Simulation summary

## yttrium scandium boride (YScB₄) (Pmmm, #47), (1+1) SL
PET-OMAD-S (machine-learned potential) results
formation energy: -0.7 eV per atom